MACE-MPA-0 (machine-learned potential) run on InGa2BP4 (P-4m2, no. 115) finished: unit-cell volume = 156.8 Å³, number of formula units Z = 1
GGA-PBEsol run on Cs2SrCl4 (I4/mmm) finished: volume of the unit cell (Z = 2) = 533.4 Å³
HSE run on K2HgSnSe4 (I-42m) finished: unit cell volume (Z = 2) = 473.6 Å³
r²SCAN run on Ba2BiTaO6 (R-3) finished: unit-cell volume (hexagonal axes) = 473.3 Å³, number of formula units Z = 3
rev-vdW-DF2 run on Ti2Ta2SSe7 (P3m1, no. 156) finished: unit cell volume = 255.5 Å³, number of formula units Z = 1
EAM (force field) run on FeCu (P4/mmm, no. 123) finished: unit cell volume (2 atoms) = 23.98 Å³
SCAN+rVV10 run on CuO (P42/mmc, no. 131) finished: cell volume = 42.66 Å³, number of atoms in the cell = 4
EAM (force field) run on Fe2Co7 (P-31m, no. 162) finished: unit cell volume (Z = 1) = 100.9 Å³
r2SCAN+U+rVV10 run on TiBO3 (C2/c, no. 15) finished: conventional cell volume = 188.2 Å³, number of atoms in the cell = 20
PET-OMat-S (machine-learned potential) run on WTi (P42/mmc, no. 131) finished: unit cell volume = 131.4 Å³, number of formula units Z = 4, volume per atom = 16.42 Å³
GGA-PBEsol run on Ir4ZnAlB4 (C2/m, no. 12) finished: unit cell volume (Z = 2) = 221.6 Å³, volume per atom = 11.08 Å³
PET-OMat-S (machine-learned potential) run on IrPt2 (Immm) finished: unit cell volume = 91.38 Å³, number of atoms in the cell = 6
PET-OMat-S+D3(BJ) (machine-learned potential) run on Ca4As2HBr (R-3m, no. 166) finished: unit cell volume (hexagonal axes, Z = 3) = 578.7 Å³
r²SCAN run on CaPdAu6 (I4/mmm, no. 139) finished: volume of the unit cell (Z = 2) = 287.8 Å³
r²SCAN run on Sc2RuHg3 (P4/mmm) finished: cell volume V = 122.2 Å³, number of atoms in the cell = 6
GGA-PBE run on Fe8Co7Ni (P4/mmm, no. 123) finished: volume of the unit cell (Z = 1) = 184.3 Å³, volume per atom = 11.52 Å³
r2SCAN+D3(BJ) run on C4H12Br2CuN20 (P4nc, no. 104) finished: unit cell volume (78 atoms) = 828.3 Å³
TM run on La8AgAuAl2 (I4/mmm, no. 139) finished: unit cell volume = 694.9 Å³, number of formula units Z = 2, volume per atom = 28.95 Å³
r²SCAN run on In6Ga3Sn (R32) finished: unit-cell volume (hexagonal axes) = 747.3 Å³, number of atoms in the cell = 30
r²SCAN run on K2Sr3Si8 (P-43m, no. 215) finished: conventional cell volume (26 atoms) = 762.8 Å³
r2SCAN+rVV10 run on SiO2 (Pna21, no. 33) finished: volume of the conventional unit cell (12 atoms) = 168.6 Å³
PET-MAD-S 1.6 (machine-learned potential) run on ordered SnMgS1.5Se0.5 (Pmm2, no. 25) finished: unit-cell volume (8 atoms) = 229.7 Å³
GAM run on Nb4VCo5 (P4/mmm, no. 123) finished: unit-cell volume (10 atoms) = 136.9 Å³
PET-OMat-S+D3(BJ) (machine-learned potential) run on Hf3TiO8 (Immm, no. 71) finished: unit cell volume = 288.5 Å³, number of formula units Z = 2, volume per atom = 12.02 Å³